Simulation summary

MnLiH3 (Pmmn, no. 59) by r2SCAN meta-GGA -> formation energy per atom -0.22 eV/atom
Cs3AcNb2O8 (P-3m1) by r2SCAN meta-GGA -> formation energy per atom -2.81 eV/atom